* ErIrSi3 (space group I4mm, no. 107): MACE-MPA-0 (machine-learned potential) volume of the unit cell (10 atoms) 171.7 Å³